Computed values

| formula | symmetry | theory | remark | result |
|---|---|---|---|---|
| VMo2Ge2 | P4/mbm, #127 | r2SCAN | - | volume of the unit cell 150.6 Å³; number of formula units Z 2 |
| OsSbSe | P2_1, #4 | r2SCAN+rVV10 | - | unit cell volume 240.5 Å³; number of formula units Z 4; volume per atom 20.04 Å³ |
| CaAuZn2Ge | I4mm, #107 | vdW-DF-C09 | - | volume of the conventional unit cell (10 atoms) 189.3 Å³; volume per atom 18.93 Å³ |
| Ag4Ga4SSe7 | Pm, #6 | rev-vdW-DF2 | - | unit cell volume 388.1 Å³; number of formula units Z 1; volume per atom 24.26 Å³ |
| rock salt LaS | Fm-3m, #225 | r2SCAN0 | - | unit-cell volume 202.5 Å³; number of atoms in the cell 8 |
| MgAsP | Pna2_1, #33 | r2SCAN | - | unit-cell volume 300.1 Å³; number of formula units Z 4 |
| Cs2LaRuO6 | Fm-3m, #225 | WC | - | unit cell volume 637.4 Å³; number of atoms in the cell 40 |
| LaGaTe2 | P2_1/m, #11 | r2SCAN+rVV10 | - | volume of the conventional unit cell (8 atoms) 234.9 Å³ |
| CaCo2O4 | P-6, #174 | r2SCAN+U | - | cell volume V (Z = 3) 197.8 Å³; volume per atom 9.420 Å³ |
| BaSrAl4S8 | C222 | PET-MAD-S 1.6 (machine-learned potential) | - | conventional cell volume 694.0 Å³; number of atoms in the cell 28; volume per atom 24.79 Å³ |
| La2PtSe | P63/mmc | r2SCAN+rVV10 | - | cell volume (8 atoms) 227.4 Å³ |
| SnSSe | C2/m, #12 | HSE06+D3 | - | unit cell volume 602.9 Å³; number of atoms in the cell 24; volume per atom 25.12 Å³ |
| CaGaGe | P6_3/mmc, #194 | r2SCAN+rVV10 | - | volume of the conventional unit cell 261.5 Å³; number of formula units Z 4 |
| Hf29TiO32N18 | Cm, #8 | r2SCAN | - | volume of the unit cell 2218 Å³; number of formula units Z 2 |
| cubic Laves phase ZrV2 | - | r2SCAN | - | cell volume 398.8 Å³; number of atoms in the cell 24 |
| ordered Sc0.6Ga0.4N | I-4m2, #119 | PBEsol | - | cell volume V (20 atoms) 261.0 Å³ |
| ScNbO4 | Cmmm, #65 | PBEsol | - | unit cell volume 141.3 Å³; number of atoms in the cell 12 |
| rutile SnO2 | P42/mnm | LAK | - | volume of the unit cell 73.41 Å³; number of formula units Z 2 |
| Sc2MnAuC | P4/mmm, #123 | optPBE-vdW | not the ground state | unit-cell volume 79.41 Å³; number of atoms in the cell 5 |
| RuO4 | C2/c, #15 | r2SCAN+rVV10 | - | unit cell volume (Z = 4) 284.1 Å³; volume per atom 14.20 Å³ |
| CsRb3Te2 | P-4m2 | r2SCAN | - | cell volume 325.8 Å³; number of formula units Z 1 |
| Hf3Fe | Cmcm, #63 | SevenNet-0 (machine-learned potential) | - | unit cell volume 311.9 Å³; number of formula units Z 4 |
| HfTaPt6 | P63/mmc | PBEsol | - | volume of the conventional unit cell 249.6 Å³; number of formula units Z 2 |
| Mg3Sc3Zn2Al | P-62m, #189 | PBEsol | - | unit-cell volume (Z = 1) 176.5 Å³ |
| CuGaSi2As4 | I-42m | HSE06 | - | unit cell volume 338.4 Å³; number of atoms in the cell 16 |
| ZrNbSiGe | Pmmm | PBEsol | - | cell volume V (4 atoms) 67.88 Å³ |
| Mn3PdNi4 | Pmm2 | PBEsol | not the ground state; doubtful | cell volume V 91.16 Å³; number of formula units Z 1; volume per atom 11.40 Å³ |
| CaTaNO2 | I4/mcm, #140 | r2SCAN | - | volume of the conventional unit cell (Z = 4) 242.8 Å³ |
| PtAu2In | P4/mmm, #123 | mBEEF | - | unit cell volume 67.83 Å³; number of formula units Z 1 |
| LuTaO4 | Pmn21 | r2SCAN | - | volume of the conventional unit cell (12 atoms) 253.0 Å³ |
| Al2TiTe5 | P-1, #2 | r2SCAN+rVV10 | - | conventional cell volume (Z = 8) 2057 Å³; volume per atom 32.14 Å³ |
| NaCa2Tl | Fm-3m, #225 | r2SCAN | - | volume of the conventional unit cell (16 atoms) 485.3 Å³ |